First-principles data

[DFT-HSE06] MgCdSi2Sb3As (P1): unit-cell volume = 227.2 Å³, number of formula units Z = 1, volume per atom = 28.40 Å³
[rigid-ion Morse (force field)] TiSiO4 (C2221): unit cell volume = 480.5 Å³, number of formula units Z = 4, volume per atom = 20.02 Å³
[DFT-r2SCAN] Ca2TaTe4 (Cm): unit cell volume (Z = 20) = 4481 Å³
[optB88-vdW] TaGaSCl4 (C2, #5): volume of the unit cell = 349.0 Å³, number of atoms in the cell = 14
[DFT-r2SCAN] CaZn2PI3 (Pm): cell volume = 237.6 Å³, number of formula units Z = 1
[MACE-MPA-0 (machine-learned potential)] Ti3NbRu3Co (P4mm, #99): volume of the unit cell (Z = 1) = 117.1 Å³, volume per atom = 14.64 Å³
[DFT-r2SCAN] chalcopyrite MgSiP2: volume of the unit cell (16 atoms) = 332.4 Å³, volume per atom = 20.78 Å³
[DFT-HSE06] HfNi6Al (P-6m2, #187): unit cell volume (Z = 1) = 94.84 Å³, volume per atom = 11.86 Å³
[PET-MAD-S 1.6 (machine-learned potential)] VWCN (R3m, #160): unit cell volume (hexagonal axes) = 116.2 Å³, number of formula units Z = 3
[PET-OMAD-S (machine-learned potential)] KZnP (P63/mmc): unit cell volume = 142.4 Å³, number of formula units Z = 2
[DFT-PBE] SmAgPb (P63mc, #186): volume of the conventional unit cell = 156.8 Å³, number of atoms in the cell = 6, volume per atom = 26.14 Å³
[DFT-r2SCAN] Rh3ZnAl2 (P-3m1): unit cell volume (6 atoms) = 79.14 Å³
[OFR2] Sr2Ag (Pnnm, #58): conventional cell volume = 252.4 Å³, number of atoms in the cell = 6
[SevenNet-l3i5 (machine-learned potential)] BaCoOSe (Cmcm): cell volume = 343.6 Å³, number of atoms in the cell = 16
[DFT-r2SCAN] Zr2NiAl (P21/m, #11): unit cell volume = 141.2 Å³, number of formula units Z = 2
[DFT-r2SCAN] ErGa6 (P4/nbm): unit-cell volume = 259.8 Å³, number of formula units Z = 2
[MACE-MPA-0 (machine-learned potential)] Pb3SnRu2O9 (P4/mmm, #123): cell volume V (Z = 1) = 198.9 Å³
[r2SCAN+U+rVV10] AgFeOBr2 (P21/c, #14): conventional cell volume (20 atoms) = 443.0 Å³
[PBE+D3] NaVSi2O6 (C2/c): volume of the conventional unit cell (Z = 4) = 428.0 Å³, volume per atom = 10.70 Å³
[SevenNet-0 (machine-learned potential)] Y2Hf2Co3 (R-3m, #166) (remark: doubtful: it relaxed to a cell whose proportions differ from the given one's by over 8%): cell volume V (hexagonal axes, Z = 3) = 428.8 Å³, volume per atom = 20.42 Å³
[MACE-MPA-0 (machine-learned potential)] MnAsS (Pnma, #62) (remark: not the ground state): volume of the conventional unit cell (Z = 4) = 249.6 Å³
[PBEsol0] NaCuHgSiSSe3 (P1, #1): unit cell volume (8 atoms) = 187.0 Å³
[DFT-PBEsol] TiNbV4 (F-43m, #216): volume of the conventional unit cell (Z = 4) = 348.1 Å³
[DFT-r2SCAN] MnAu2Zn (Fm-3m, #225): cell volume V = 256.5 Å³, number of atoms in the cell = 16
[r2SCAN+U] Cu2O(SO4) (I41/amd, #141): volume of the unit cell = 349.1 Å³, number of atoms in the cell = 32
[DFT-PBE] α-MoSi2 (I4/mmm): cell volume = 81.48 Å³, number of formula units Z = 2, volume per atom = 13.58 Å³
[vdW-DF] TiVGe2Si2 (F222): unit cell volume (24 atoms) = 367.4 Å³
[DFT-r2SCAN] LaTa7O19 (P-6c2, #188): unit cell volume = 676.1 Å³, number of formula units Z = 2, volume per atom = 12.52 Å³
[MACE-MPA-0 (machine-learned potential)] Sr2P2O2S3 (C2/m, #12): unit cell volume (Z = 2) = 365.7 Å³
[PET-OMAD-S (machine-learned potential)] InSnBi (F-43m): unit cell volume = 375.6 Å³, number of formula units Z = 4
[PET-OMat-S (machine-learned potential)] TiPdNi2Si4 (Pm, #6): unit cell volume (8 atoms) = 111.1 Å³
[DFT-PBE] YCo6Ge6 (P6/mmm, #191): unit cell volume (13 atoms) = 176.8 Å³, volume per atom = 13.60 Å³